First-principles data

formula  space group  system  theory  remark  result
a-Hf0.51Si0.24Y0.19La0.06O1.88  -  -  r2SCAN+rVV10  a learned potential made the glass  ⟨Z*⟩ of Hf 4.81 e; ⟨Z*⟩ of La 4.17 e; ⟨Z*⟩ of O -2.27 e; ⟨Z*⟩ of Si 3.38 e; ⟨Z*⟩ of Y 3.84 e
La3BiTe3  R-3  -  r2SCAN + SOC  The undoped crystal's own electrons and holes change the coefficient by 10 μV/K or more up to 10¹⁹ per cm³ at 600 K and up to 10²⁰ at 900 K, and the second set's often at heavier doping and lower temperature too. Those values, of which some even have their sign reversed, hang on the gap, and on giving electrons and holes the same relaxation time. r2SCAN usually makes a gap too narrow. HSE06 gives these bands a gap of 0.49 eV  relaxation-time-normalized electrical conductivity of the undoped crystal at room temperature 0.0015 ×10¹⁸ per Ω m s; relaxation-time-normalized electrical conductivity of the undoped crystal at 600 K 0.15 ×10¹⁸ per Ω m s; relaxation-time-normalized electrical conductivity of the undoped crystal at 900 K 0.81 ×10¹⁸ per Ω m s
TbGaO3  Pnma  no spin  r2SCAN+rVV10  -  ρ 8.36 g/cm^3
ordered LaSe0.75S0.25  Pm-3m  -  r2SCAN+rVV10  -  calculated energy band gap 0.0 eV
Ba2MnS3  Pnma  (100) surface plane, Ba termination above S (out of MnS), Ba, S, Mn (out of MnS) and S, from the bulk band edges  HSE06  -  surface ionization potential (IP) 3.0 eV
Tl2BiP2S7  C2/c  -  r2SCAN+D3  D3 may have made this false  ΔHf -0.5 eV atom⁻¹
Mg2Ga2SeS4  P-3m1  N atom occupying a Se lattice site  r2SCAN+rVV10 with HSE06 band edges  further charges may be stable  number of unpaired electrons in the 0 charge state 1; number of unpaired electrons in the -1 charge state 0.00
KBO2  R-3c  -  r²SCAN  -  electric field gradient Vzz at K 0.27 ×10²¹ V/m²; EFG asymmetry parameter η at the K site 0.42; absolute value of the nuclear quadrupole coupling constant of potassium 0.393 MHz; highest-frequency K NQR line 0.202 MHz; electric field gradient Vzz at B 2.44 ×10²¹ V/m²; EFG asymmetry parameter η at the B site 0.77